{"formula": "indium nitride", "sg": "F-43m", "xc": "HSE12s", "unit cell volume (Z = 4) [Å³]": 122.6}
{"formula": "CoCuAl2", "sg": "Fm-3m", "xc": "r2SCAN", "volume of the unit cell [Å³]": 194.7, "number of atoms in the cell": 16}
{"formula": "antiperovskite CdCNi3", "sg": "Pm-3m", "xc": "PBEsol", "unit cell volume (5 atoms) [Å³]": 55.36, "volume per atom [Å³]": 11.07}
{"formula": "TaNbP2", "sg": "Imm2", "xc": "PBE", "cell volume V [Å³]": 127.5, "number of formula units Z": 2}
{"formula": "AgBi3O6", "sg": "P2/m", "xc": "PBEsol+D3(BJ)", "cell volume (Z = 1) [Å³]": 144.9, "volume per atom [Å³]": 14.49}
{"formula": "Pb2HgSnSe4", "sg": "P2/m", "xc": "MACE-MPA-0 (machine-learned potential)", "volume of the conventional unit cell [Å³]": 222.7, "number of formula units Z": 1}
{"formula": "Y2Mo3Sn4", "sg": "Immm", "xc": "r2SCAN", "unit cell volume (108 atoms) [Å³]": 2470}
{"formula": "Cr2Ni3Ga2B2", "sg": "Cmmm", "xc": "PBE", "unit-cell volume (18 atoms) [Å³]": 189.5}
{"formula": "NbInSn", "sg": "Cmcm", "xc": "r2SCAN+SOC", "unit cell volume (Z = 4) [Å³]": 249.3, "volume per atom [Å³]": 20.78}
{"formula": "Cu2ZnSiSSe3", "sg": "P1", "xc": "r2SCAN", "volume of the conventional unit cell [Å³]": 162.3, "number of atoms in the cell": 8, "volume per atom [Å³]": 20.28}
{"formula": "AgPdAu2In", "sg": "P3m1", "xc": "PBEsol", "unit cell volume (5 atoms) [Å³]": 94.69}
{"formula": "NaLiHg2", "sg": "Fm-3m", "xc": "r2SCAN", "unit-cell volume [Å³]": 345.1, "number of formula units Z": 4}